DFT results

crystal  symmetry  case  theory  ΔEf [eV]
trigonal magnesium manganese tantalum oxide (Mg2Mn2Ta2O9)  P-3c1  neutral V(O), O-rich conditions  r2SCAN  5.53
monoclinic WAs2O7  P2_1/c  neutral V(O), O-rich conditions  r2SCAN  1.29